Simulation summary

scheelite-type lutetium orthovanadate, point defect Va_Lu, Δμ at the growth limit of lowest defect ΔHf | r2SCAN with HSE06 band edges (remark: further charges may be stable) | formation energy (charge +2, Fermi level at VBM) 3.13 eV | formation energy (charge +1, Fermi level at VBM) 4.18 eV | formation energy (charge 0, Fermi level at VBM) 6.08 eV | formation energy (charge -1, Fermi level at VBM) 6.96 eV | formation energy (charge -3, Fermi level at VBM) 9.79 eV
monoclinic Ti₂Mn₂BiSr₃O₁₂ [C2/m, #12] | r2SCAN+U | formation energy per atom -2.75 eV/atom
Rb7Au4Br [Cm] | r²SCAN | atomic volume 45.1 Å3/atom
(100) TlSe-type thallium indium diselenide surface | r2SCAN+rVV10 | surface energy 0.34 J/m^2
trigonal LiCsGeF₆ [P312, #149], +3% (0001) biaxial strain, out-of-plane dimension fixed | SevenNet-l3i5 (machine-learned potential) | lowest optical phonon frequency at Γ (imaginary shown as negative) 46.02 cm-1
monoclinic PdPBr₃ [C2/m, #12] | r2SCAN+rVV10 | electron effective mass for density of states calculations 4.8 mₑ | Nc at 300 K 2.6e+20 cm^-3 | energy separation between the two lowest conduction bands 1.10 eV | hole effective mass mp* 2.2 mₑ | m*_DOS,h 2.6 mₑ | VB effective density of states at 300 K 1.1e+20 cm^-3
trigonal CuAuBrI [P3m1, #156] | HSE | conduction-band effective mass 0.18 mₑ
AuAsO4 [C2/c], Ce on Au's site | r2SCAN with HSE06 band edges (remark: further charges may be stable) | FWHM at 300 K of the luminescence from hole capture by a centre of charge 0 0.43 eV
(103) tetragonal AlIn₂AgLi₂Te₆ surface [I-42d, #122] | r²SCAN | surface energy 0.35 J/m^2
monoclinic NpRb₂O₂F₄ [C2/m, #12] | r²SCAN | magnetic moment 0.11 Bohr magnetons per atom
orthorhombic WDyC₂ [Pnma, #62] | r²SCAN | CIELAB lightness 74 | a* value 1 | b* 3 | metric chroma C*ab 3
trigonal Mo₂TeSe₂S [P3m1, #156] | r2SCAN+rVV10 | calculated E_gap 0.00 eV
orthorhombic La₂LiRbTe₄ [Cmcm, #63] | r2SCAN+rVV10 | atomic volume 36.3 Å3/atom
tetragonal Y₂VO₈As [I-4m2, #119] | r²SCAN | Pugh's ratio B/G 2.48 | speed of sound (longitudinal) 6.88 km/s | shear wave velocity 3.52 km/s | vm 3.95 km/s | Debye temperature (ΘD) 497 K | minimum lattice thermal conductivity 1.4 W/m-K
2H-tungsten ditelluride [P6₃/mmc, #194], point defect Va_W, Δμ at the growth limit of lowest defect ΔHf | r2SCAN+rVV10 with HSE06 band edges | defect formation energy E^f for a mid-gap Fermi level 2.60 eV
monoclinic AgRb₂As₃Se₆ [P2₁/c, #14], point defect F_Se, 4e site at (0.09, 0.24, 0.05), most favorable growth conditions for the defect | r2SCAN+rVV10 with HSE06 band edges | formation energy (charge +1, Fermi level at VBM) 0.31 eV | formation energy (charge 0, Fermi level at VBM) 1.69 eV | formation energy (charge -1, Fermi level at VBM) 2.74 eV
LiCd4Ge5O14(OH) [P-1] | r²SCAN | calculated smallest valence-to-conduction band separation at the same k-point 2.62 eV
monoclinic AgNa₂P₂O₇ [C2/c, #15] | r²SCAN | antiferromagnetic ordering temperature 6.7 K | molecular-field ordering temperature 32 K | paramagnetic Curie–Weiss temperature -33 K
monoclinic AgP₃S₆ [P2/c, #13] | r2SCAN+rVV10 | density ρ 3.02 g cm⁻³
orthorhombic Zn₄SSe₂Te [Pmm2, #25], at 2 GPa | GGA-PBEsol | a-axis length 3.980 Å | unit-cell parameter b 7.975 Å | unit-cell parameter c 5.588 Å | density ρ 5.422 g cm⁻³ | average nearest-neighbor distance 2.384 Å | minimum first-shell distance around Se 2.419 Å
HfSeTe [P3m1] | r2SCAN+D3(BJ) | atomic volume 28.0 Å3/atom
orthorhombic RhCoMg₄La₂ [Amm2, #38] | r²SCAN | lanthanum 5d occupation number per atom 2.8 | mean energy of the filled lanthanum 5d states measured from the Fermi level -1.82 eV | lanthanum 4f occupation number per atom 0.2 | mean energy of the filled lanthanum 4f states measured from the Fermi level -1.33 eV | cobalt 3d occupation number per atom 7.9 | mean energy of the filled cobalt 3d states measured from the Fermi level -2.12 eV
tetragonal ThOS (thorium oxysulfide) [P4/nmm, #129], for T = 600 K | r²SCAN | phononic part of the thermal conductivity for heat flow along the crystallographic a axis 5.7 W/m-K | lattice thermal conductivity along the b axis 5.7 W/m-K | κ_lat (c axis) 3.3 W/m-K
Rb3Tl2I5 [C2/m], K on Rb's site, site 2a at 0 0 0, in the growth that favours it most | r2SCAN+rVV10 with HSE06 band edges | defect formation energy E^f for a mid-gap Fermi level -0.01 eV
tetragonal La₅Si₃N [I4/mcm, #140] | r²SCAN | density of electronic states at εF 0.62 per eV per atom
hP6-tungsten diboride | r²SCAN | Fermi velocity (RMS average) 6.56 10⁵ m/s | a-axis plasma frequency 2.93 eV | b-axis plasma frequency 2.93 eV | ωp (E ∥ c) 4.42 eV
Fm-3m Ag(100) on top of Fm-3m CaS(100) | r2SCAN+rVV10 with HSE06 band edges (remark: this method failed a lab check: a barrier's change between two metals on one substrate) | electron Schottky barrier 1.11 eV | hole Schottky barrier 2.28 eV
tetragonal Ga₆PtSr [P4/mmm, #123] | r²SCAN | Vzz(Sr) 2.97 ×10²¹ V/m² | asymmetry parameter η of the Sr EFG tensor 0.00 | size of the Sr NMR quadrupolar coupling CQ 21.9 MHz | highest nuclear quadrupole resonance frequency of strontium 3.65 MHz
LaPbO2Cl [I4mm] | r²SCAN | atomic volume 21.0 Å3/atom
Sr2SnS4 [Cmmm] | r2SCAN+rVV10 | formation energy relative to the convex hull 83 meV atom⁻¹ | cohesive energy 4.39 eV/atom | density ρ 3.49 g cm⁻³ | formation energy per atom including spin-orbit coupling -1.582 eV/atom [experiment: Sr2SnS4 (orthorhombic): density 3.66 g/cm³ (alternative orthorhombic cell, X-ray density)]
θ-alumina, point defect C_O, 4i position, fractional coordinates 0.5, 0, 0.76 | HSE (remark: further charges may be stable) | FWHM at 300 K of the luminescence from hole capture by a centre of charge -1 0.80 eV
hexagonal CuPtBa₂Sb₂ [P-6m2, #187] | mBEEF | density of states N(E) averaged over approximately EF ± 0.2 eV 0.380 states/eV per atom